Calculated properties

Within PBEsol, quasi-harmonic to first order, at constant pressure, with the electrons' part, if any, neodymium niobate (NdNbO4) (#15) is found to have a heat capacity at constant pressure at 300 K by PBEsol of 118.2 J/(mol K). Within DFT (PBEsol), cubic barium fluoride (BaF2) is found to have a mean linear thermal expansion coefficient at 300 K of 17.98 10⁻⁶/K, a mean Grüneisen parameter at 300 K of 1.682, a heat capacity at constant pressure at 300 K of 71.64 J/(mol K) and an entropy at 298.15 K of 95.43 J/(mol K). Experimentally, it has a Grüneisen parameter of 1.61 (from thermal expansion, bulk modulus and specific heat, thermoelastic data), a heat capacity of 72.2 J/(mol K) (298 K) and a standard entropy of 96.4 J/(mol K) (298 K).